compound  symmetry  system  experiment  method  remark  result
Ba2SiO4 (barium orthosilicate)  P2_1/m  -  -  r²SCAN  -  strongest infrared line 889 cm-1; strongest infrared line's intensity 658 km/mol; total infrared intensity 3843 km/mol; highest polar longitudinal frequency 955 cm-1
Cu2PdGe  I-4m2  -  -  r²SCAN  -  unscreened plasma energy of free electrons 6.81 eV; least unscreened plasma energy over polarisations 6.66 eV; lowest plasmon 16.48 eV; plasmonic quality −ε1/ε2 at 633 nm 0.45; sunlight absorbed by an opaque piece 33 %; daylight through a 10 nm film 31 %
Th3Pd2Al7  R-3m  -  -  the Boltzmann equation for a metal (r2SCAN, scaled by Ziman's formula, with PBEsol's spin-orbit correction)  -  phonon-limited resistivity at 77 K by Ziman's formula in r2SCAN, with any correction for spin-orbit coupling 11.60 μΩ cm
inverse spinel zinc orthostannate  Imma  n-type carriers  -  HSE06 with spin–orbit coupling  -  Seebeck coefficient at 900 K (doping 1e+18 per cm³) -465 μV/K; Seebeck coefficient at 900 K (doping 1e+19 per cm³) -271 μV/K; Seebeck coefficient at 900 K (doping 1e+20 per cm³) -106 μV/K
Sr4Al6O12Se  I-43m  (100) face  -  r2SCAN+rVV10  perhaps lowered by a distortion  surface energy 1.6 J/m2
zinc blende mercury selenide  F-43m  -  formation enthalpy = -59.413 kJ/mol (sphalerite, 298 K)  r²SCAN  -  formation energy -0.3 eV/atom
Sc5Mg2Rh2Ag  P4/mbm  -  -  r²SCAN  -  plasma frequency 2.55 eV; rms Fermi velocity 2.56 ×10⁵ m/s; resistivity times mean free path 21.9 ×10⁻¹⁶ Ω m²; lowest plasma frequency 2.05 eV; highest plasma frequency 3.34 eV; resistivity times mean free path along best axis 14.6 ×10⁻¹⁶ Ω m²
Ba3Pt2Bi4  C2/m  -  -  r2SCAN+rVV10  -  states at the Fermi level 0.24 per eV per atom
Na6NiO4  Cmc2_1  -  -  a test of r2SCAN+U's magnetic order (no splitting calculated)  not an altermagnet, but too close in energy to one to be ranked  mean altermagnetic splitting in HSE06 0.000 eV
WC-type niobium nitride  -  dilute Cu impurity  -  r²SCAN  it replaces Nb  heat of solution at saturation 2.56 eV; change of volume -2.3 Å³ per solute atom
Ba2Ti6O11N2  Cm  -  -  r²SCAN  -  distance to the next valence band 0.30 eV
Ca2ThPuN4  P2/m  -  -  r²SCAN  -  net magnetic moment 0.0 μB/atom